Calculated properties

[DFT (r2SCAN)] Al₃IrTa₂ (P6₃/mmc), external pressure of 8 GPa: average DOS within approximately ±0.4 eV of the Fermi level = 0.473 states/eV per atom
[DFT-PBEsol] Sc4FeIn3 (P4/mmm): average DOS within approximately ±0.4 eV of the Fermi level = 0.659 states/eV per atom, spin polarization near the Fermi level = 7.84 %, largest atomic spin magnetic moment = 0.265 μ_B
[DFT-PBEsol] Ca3ZrTiRuO9 (Amm2): average DOS within approximately ±0.4 eV of the Fermi level = 0.230 states/eV per atom, spin polarization near the Fermi level = -6.10 %, largest atomic spin magnetic moment = 0.482 μ_B
[SCAN+rVV10] PbCdS₂ (P4/mmm): average DOS within approximately ±0.4 eV of the Fermi level = 0.114 states/eV per atom, mixing energy relative to PbS and CdS in the Fm3̄m structure = 77.72 meV atom⁻¹